bismuth telluride (Bi2Te3) in R-3m by PBE+D3(BJ) => unit-cell volume (hexagonal axes) 504.4 Å³, number of formula units Z 3, volume per atom 33.63 Å³
Cu2AsBr in P3m1 by PBE+D3(BJ) => unit cell volume 80.92 Å³, number of formula units Z 1
Ru3NiGa2 in P-3m1 by DFT-PBEsol => unit cell volume 77.36 Å³, number of atoms in the cell 6
Ge2O3 in P21/c by MACE-MPA-0 (machine-learned potential) => unit-cell volume 232.1 Å³, number of atoms in the cell 20